NbSe in P-6m2, #187 | DFT (PBEsol) | formation enthalpy -0.7 eV/atom
Zn2Ge2As3P in C2, #5 | r2SCAN meta-GGA | powder SHG coefficient 144 pm/V | max. d_SHG (all polarizations parallel) 209 pm/V | Miller's delta 0.092 pm/V
In3GaO6 in Ia-3, #206, O 1s core level, reference: IrO2, in space group 136 | r2SCAN meta-GGA | core-electron binding energy (CEBE) measured from the VB top 528.02 eV | core-level binding energy shift -1.98 eV | initial-state component of the XPS chemical shift -3.35 eV | final-state contribution to the CLS 1.37 eV
DyMoC2 in Pnma, #62 | r2SCAN meta-GGA | absorption cross section per particle volume (C_abs/V) for a small sphere immersed in water, 400 to 700 nm 14 μm²/μm³ | absorption cross section per particle volume (C_abs/V) for a small sphere immersed in water, 700 to 1350 nm 5.7 μm²/μm³